First-principles data

Ta2TiMo9 [Immm]
functional: EAM (force field)
Hill shear modulus: 105.3 GPa
E_Hill: 274.6 GPa
maximum zone-centre phonon frequency ω_max of the modelled cell: 285.4 cm-1
mixing energy relative to TiMo3 and TaMo3 in the Immm structure: 2.047 meV/atom
Poisson's ratio (Voigt–Reuss–Hill average): 0.303
polycrystalline longitudinal sound velocity: 5.835 km/s

ordered CsRb0.5Na1.5As [R-3m]
functional: SevenNet-l3i5 (machine-learned potential)
Hill shear modulus: 4.98 GPa
E_Hill: 13.10 GPa
c11: 17.94 GPa
c12: 6.16 GPa
c13: 8.24 GPa
c33: 29.71 GPa

CrIr6Ti [P-6m2]
functional: SevenNet-0 (machine-learned potential)
Hill shear modulus: 65.90 GPa
E_Hill: 183.5 GPa
c11: 367.7 GPa
c12: 240.3 GPa
c13: 231.3 GPa
c33: 424.4 GPa

RhSn2 [Fm-3m]
functional: SevenNet-0 (machine-learned potential)
Hill shear modulus: 15.14 GPa
E_Hill: 42.89 GPa
c11: 105.0 GPa
c12: 75.33 GPa
c44: 15.36 GPa
Poisson's ratio (Voigt–Reuss–Hill average): 0.416

ordered InAs0.875Sb0.125 [R3]
functional: SevenNet-0 (machine-learned potential)
Hill shear modulus: 15.42 GPa
E_Hill: 41.52 GPa
c11: 63.16 GPa
c12: 33.53 GPa
c13: 36.71 GPa
c33: 66.05 GPa

MgHgZn2Te4 [I-42m]
functional: SevenNet-0 (machine-learned potential)
Hill shear modulus: 12.37 GPa
E_Hill: 33.54 GPa
c11: 48.44 GPa
c12: 33.35 GPa
c13: 33.72 GPa
c33: 49.79 GPa

ordered SnSe0.75S1.25 [Cm]
functional: rVV10
Hill shear modulus: 19.16 GPa
E_Hill: 48.68 GPa
Poisson's ratio (Voigt–Reuss–Hill average): 0.271
harmonic average of the effective mass of holes over crystal directions: 0.745 m_0

Fe7Mn [I4/mmm]
functional: MEAM (force field)
Hill shear modulus: 83.45 GPa
E_Hill: 214.2 GPa
c11: 294.3 GPa
c12: 68.41 GPa
c13: 130.5 GPa
c33: 235.0 GPa

PdPbF6 [R-3m]
functional: PET-MAD-S 1.6 (machine-learned potential)
Hill shear modulus: 21.49 GPa
E_Hill: 58.13 GPa
c11: 79.69 GPa
c12: 55.56 GPa
c13: 46.20 GPa
c33: 150.0 GPa

NNi6Zn2 [Fm-3m]
functional: PET-OMat-S (machine-learned potential)
Hill shear modulus: 72.22 GPa
E_Hill: 190.5 GPa
c11: 249.9 GPa
c12: 138.4 GPa
c44: 85.89 GPa
Poisson's ratio (Voigt–Reuss–Hill average): 0.319

Nb6PdRh [Pm-3]
functional: PET-OMAD-S (machine-learned potential)
Hill shear modulus: 71.66 GPa
E_Hill: 189.8 GPa
maximum zone-centre phonon frequency ω_max of the modelled cell: 251.3 cm-1
mixing energy relative to Nb3Rh and Nb3Pd in the Pm-3n structure: 1.511 meV/atom
Poisson's ratio (Voigt–Reuss–Hill average): 0.325
polycrystalline longitudinal sound velocity: 5.397 km/s

AgAuBa2 [P3m1]
functional: MACE-MPA-0 (machine-learned potential)
Hill shear modulus: 5.07 GPa
E_Hill: 13.22 GPa
c11: 19.23 GPa
c12: 6.25 GPa
c13: 8.55 GPa
c33: 16.22 GPa

Hf3NbRh12 [Im-3m]
functional: PET-OMAD-S (machine-learned potential)
Hill shear modulus: 118.4 GPa
E_Hill: 302.9 GPa
maximum zone-centre phonon frequency ω_max of the modelled cell: 213.3 cm-1
mixing energy relative to NbRh3 and HfRh3 in the Pm-3m structure: -6.733 meV/atom
Poisson's ratio (Voigt–Reuss–Hill average): 0.279
polycrystalline longitudinal sound velocity: 5.399 km/s

cubic K2SnCl6 [Fm-3m]
functional: DFT (r2SCAN)
Hill shear modulus: 8.70 GPa
E_Hill: 22.25 GPa
c11: 24.60 GPa
c12: 12.81 GPa
c44: 11.29 GPa

CdHg2Se2Te [Cmc21]
functional: Stillinger-Weber (force field)
Hill shear modulus: 19.77 GPa
E_Hill: 52.23 GPa
Poisson's ratio (Voigt–Reuss–Hill average): 0.321
polycrystalline longitudinal sound velocity: 3.181 km/s
speed of sound (shear waves, polycrystal): 1.633 km/s
elastic Debye temperature θD: 175.6 K

HfN2Zn [I41/amd]
functional: PET-OMAD-S (machine-learned potential)
Hill shear modulus: 102.6 GPa
E_Hill: 264.5 GPa
c11: 411.6 GPa
c12: 196.0 GPa
c13: 156.1 GPa
c33: 203.7 GPa

OsS4W3 [P-1]
functional: DFT-PBEsol
Hill shear modulus: 87.31 GPa
E_Hill: 225.8 GPa
Poisson's ratio (Voigt–Reuss–Hill average): 0.293
polycrystalline longitudinal sound velocity: 5.083 km/s
speed of sound (shear waves, polycrystal): 2.750 km/s
elastic Debye temperature θD: 365.4 K

Fe5Ni7 [C2/m]
functional: EAM (force field)
Hill shear modulus: 56.72 GPa
E_Hill: 150.7 GPa
Poisson's ratio (Voigt–Reuss–Hill average): 0.328
polycrystalline longitudinal sound velocity: 5.104 km/s
speed of sound (shear waves, polycrystal): 2.580 km/s
elastic Debye temperature θD: 384.8 K

AlCo4Mn2Sn [R-3m], in the Mn2Co4AlGe lattice
functional: PET-OMat-S (machine-learned potential)
Hill shear modulus: 112.7 GPa
E_Hill: 292.2 GPa
c11: 417.5 GPa
c12: 157.5 GPa
c13: 136.3 GPa
c33: 454.4 GPa

N6Sr [Fddd]
functional: DFT-PBEsol
Hill shear modulus: 18.25 GPa
E_Hill: 47.78 GPa
Poisson's ratio (Voigt–Reuss–Hill average): 0.309
polycrystalline longitudinal sound velocity: 4.878 km/s
speed of sound (shear waves, polycrystal): 2.565 km/s

Al3Ti2 [P4/m]
functional: PET-MAD-S 1.6 (machine-learned potential)
Hill shear modulus: 77.08 GPa
E_Hill: 185.5 GPa
c11: 192.7 GPa
c12: 56.53 GPa
c13: 65.15 GPa
c33: 178.9 GPa

Ag2AuPt [P-3m1], m/n superlattice, m = 3, n = 3
functional: MACE-MPA-0 (machine-learned potential)
Hill shear modulus: 36.18 GPa
E_Hill: 99.43 GPa
Poisson's ratio (Voigt–Reuss–Hill average): 0.374
polycrystalline longitudinal sound velocity: 3.495 km/s
speed of sound (shear waves, polycrystal): 1.566 km/s
elastic Debye temperature θD: 204.1 K

CuInNb4 [I422]
functional: SevenNet-0 (machine-learned potential)
Hill shear modulus: 31.79 GPa
E_Hill: 89.75 GPa
c11: 195.8 GPa
c12: 157.2 GPa
c13: 150.4 GPa
c33: 215.1 GPa

Ti5MoCo4 [P4/mmm]
functional: EAM (force field)
Hill shear modulus: 44.90 GPa
E_Hill: 121.2 GPa
c11: 155.8 GPa
c12: 123.8 GPa
c13: 123.6 GPa
c33: 155.7 GPa